MnFeGe (P-3m1), neutral Ge vacancy, Ge-rich by r²SCAN => energy of formation with atoms fixed at their unrelaxed positions 2.22 eV, change in net magnetic moment 1.6 Bohr magnetons
orthorhombic Ca6MgZn5 (Cmmm, No. 65) by r²SCAN => G-modulus 22.1 GPa, elastic modulus (E) 54.6 GPa, Poisson's ratio (μ) 0.23, crystallographic density Dx 3.22 g/cm³, bulk modulus B 34.1 GPa, universal anisotropy factor AU 0.88
monoclinic C4H4N8 (P21/c, No. 14) by LDA => calculated minimum direct energy gap 2.298 eV
SrHfSi3O9 (P-6c2), O vacancy, site 6k at 0.42 0.29 0.25 by r²SCAN with HSE06 band edges (remark: further charges may be stable) => emission FWHM at 300 K for electron capture in charge state +2 0.89 eV